Simulation summary

Within r2SCAN+D3(BJ), ordered Ba0.75Ca0.25S (space group P4/mmm, No. 123) is found to have a conduction-band effective mass of 0.46 m_e.
Within r2SCAN+U, MnTiV4O12 (space group C2, No. 5) is found to have a conduction-band effective mass of 2.80 m_e.
Hg4C4PN7 (space group P1) was studied in r2SCAN+rVV10, where its conduction-band effective mass equals 0.76 m_e.
Within r2SCAN, Ti2SnO6 (space group P-31m) is found to have a conduction-band effective mass of 0.91 m_e.
ZrMo2S8 (space group P-3m1, No. 164) was studied in rev-vdW-DF2, where its conduction-band effective mass equals 0.78 m_e.
CaIn2I2Br2 (space group C2/m, No. 12) was studied in r2SCAN+rVV10, where its conduction-band effective mass equals 0.55 m_e.
Within r2SCAN+rVV10, CsNaPH (space group P3m1, No. 156) is found to have a conduction-band effective mass of 0.38 m_e.
BaTaSbS6 (space group P312, No. 149) was studied in r2SCAN+rVV10, where its conduction-band effective mass equals 0.37 m_e.
Within LDA, RbKCdO2 (space group I4mm, No. 107) (-1.5% equibiaxial strain in (001)) is found to have a conduction-band effective mass of 0.62 m_e.
Cu2InGaTe4 (space group I-4, No. 82) was studied in r2SCAN+rVV10, where its conduction-band effective mass equals 0.08 m_e.
Within r2SCAN+rVV10, ordered Mg0.5Hg0.5Te (space group P3m1, No. 156) is found to have a conduction-band effective mass of 0.32 m_e.
Within r2SCAN, Rb3Cu5O4 (space group P21/c, No. 14) is found to have a conduction-band effective mass of 1.60 m_e.
SrCa3Ge4O12 (space group Pm) was studied in PBEsol, where its conduction-band effective mass equals 0.54 m_e.
Within optB88-vdW, Sr2ZnSbBi (space group Cmc21) (remark: doubtful: the gap is so narrow that the bands may be inverted) is found to have a conduction-band effective mass of 0.06 m_e.
Within r2SCAN+rVV10, (NO)(BrOF4) (space group Pnma, No. 62) is found to have a conduction-band effective mass of 9.70 m_e.
Within HSE06, SrGeCl6 (space group Fm-3m) is found to have a conduction-band effective mass of 0.47 m_e.
Ti2VO6 (space group P42/mnm, No. 136) was studied in r2SCAN+U, where its conduction-band effective mass equals 4.40 m_e.
GdCrRuO6 (space group Cc, No. 9) was studied in r2SCAN+U, where its conduction-band effective mass equals 21.00 m_e.
Li3Co3CrO8 (space group C2/m) was studied in r2SCAN+U, where its conduction-band effective mass equals 5.10 m_e.
Lu2Ge2O7 (space group P41212) was studied in r2SCAN, where its conduction-band effective mass equals 0.42 m_e.
RbIrSbO6 (space group P312, No. 149) was studied in r2SCAN, where its conduction-band effective mass equals 2.10 m_e.
Within r2SCAN+rVV10, MgSn3O4 (space group Amm2) is found to have a conduction-band effective mass of 0.31 m_e.
CsF·2H2O (space group Pmc21) was studied in r2SCAN+rVV10, where its conduction-band effective mass equals 0.50 m_e.
Within PBEsol, Ca3MgC8 (space group Immm, No. 71) is found to have a conduction-band effective mass of 0.47 m_e.
Within HSE06, Ga4Al3N7 (space group R3m) is found to have a conduction-band effective mass of 0.35 m_e.
Hg3PI3 (space group Pm) was studied in HSE12, where its conduction-band effective mass equals 0.16 m_e.
Within r2SCAN+rVV10, C15H16ClNO2S (space group P-1, No. 2) is found to have a conduction-band effective mass of 3.70 m_e.
Within HSE06, LiNbOsSn (space group F-43m, No. 216) is found to have a conduction-band effective mass of 0.38 m_e.
CdAl4Sb2As2Se (space group Pm) was studied in HSE06, where its conduction-band effective mass equals 0.16 m_e.
MgGa2GeN4 (space group Pmm2) was studied in r2SCAN, where its conduction-band effective mass equals 0.20 m_e.
Within PBEsol, Sc2InAlN4 (space group P3m1, No. 156) is found to have a conduction-band effective mass of 0.25 m_e.
Within r2SCAN+D3(BJ), BiSbAlS4Cl (space group Cm) is found to have a conduction-band effective mass of 0.39 m_e.